Compound; Symmetry; Functional; Result
As4Sb2STe8; C2/m; rVV10; "unit cell volume 906.9 Å³; number of formula units Z 2; volume per atom 30.23 Å³"
B₂Ir₅Sc₂Ti; P4/mbm, #127; r2SCAN; unit cell volume (Z = 2) 272.2 Å³
MgZn5O6; P-4m2; SevenNet-l3i5 (machine-learned potential); unit cell volume (Z = 1) 148.3 Å³
Li2BeH4; Fd-3m; r2SCAN; "unit-cell volume 413.3 Å³; number of formula units Z 8"